DFT results

We ran r2SCAN+rVV10 on KTaS4 (C2/c) and found that its elastic stiffness C11 is 42.9 GPa, its elastic stiffness C12 is 8.1 GPa, its elastic stiffness C13 is 11.1 GPa, its elastic stiffness C22 is 18.1 GPa, its elastic stiffness C23 is 15.6 GPa and its elastic stiffness C33 is 74.5 GPa. When SrBeF4 (P21/c) is calculated with r2SCAN meta-GGA, the elastic stiffness C11 is 83.8 GPa, the elastic stiffness C12 is 52.9 GPa, the elastic stiffness C13 is 22.6 GPa, the elastic stiffness C22 is 110 GPa, the elastic stiffness C23 is 51.8 GPa and the elastic stiffness C33 is 122 GPa. When SrNiF6 (R-3) is calculated with r2SCAN+U, the elastic stiffness C15 is -17.2 GPa. We ran r2SCAN meta-GGA on Sr2MgIr3Sn4 (P-4m2) and found that its elastic stiffness C11 is 119 GPa, its elastic stiffness C12 is 70.7 GPa, its elastic stiffness C13 is 82.1 GPa, its elastic stiffness C33 is 146 GPa and its elastic stiffness C66 is 25.6 GPa. We ran r2SCAN meta-GGA on Ca2Ir2InGe3 (Cm) and found that its elastic stiffness C11 is 105 GPa, its elastic stiffness C12 is 48.4 GPa, its elastic stiffness C13 is 36.9 GPa, its elastic stiffness C22 is 178 GPa, its elastic stiffness C23 is 93.2 GPa and its elastic stiffness C33 is 113 GPa.